DFT results

1. Mo2As2P (Amm2): MACE-MPA-0 (machine-learned potential) unit-cell volume 165.4 Å³, number of formula units Z 2, volume per atom 16.54 Å³